r²SCAN+rVV10 run on V16Mo16O87Se (Cm, No. 8) finished: unit cell volume (240 atoms) = 3331 Å³
MACE-MPA-0 (machine-learned potential) run on Sr2PbRuO6 (I4/m, No. 87) finished: unit cell volume = 289.9 Å³, number of formula units Z = 2
SevenNet-l3i5 (machine-learned potential) run on GeSb2Te4 (R-3m, No. 166) finished: conventional cell volume (hexagonal axes) = 643.2 Å³, number of atoms in the cell = 21
PBEsol run on Fe7WNi2 (Amm2) finished: unit-cell volume = 225.6 Å³, number of formula units Z = 2
r2SCAN run on Li5Tl2 (R-3m, No. 166) finished: cell volume V (hexagonal axes, 21 atoms) = 390.0 Å³
r²SCAN+U run on NaMgNiAtO6 (P312, No. 149) finished: unit cell volume = 140.5 Å³, number of atoms in the cell = 10
r²SCAN+SOC run on CaGe2Zn2 (I4/mmm) finished: unit cell volume = 191.8 Å³, number of formula units Z = 2
LDA run on CoBiSe (Pmn21, No. 31) finished: conventional cell volume = 113.9 Å³, number of formula units Z = 2
r²SCAN+U run on KCrBr2F2 (P2/c, No. 13) finished: unit-cell volume (12 atoms) = 288.0 Å³, volume per atom = 24.00 Å³
PBE run on Co2Ge (Pnma, No. 62) finished: unit-cell volume (12 atoms) = 139.1 Å³, volume per atom = 11.59 Å³
r2SCAN run on MnP-type PdSi (Pnma) finished: conventional cell volume = 118.1 Å³, number of atoms in the cell = 8
PBE run on PbGe2Se3 (P-3m1, No. 164) finished: unit cell volume = 150.1 Å³, number of atoms in the cell = 6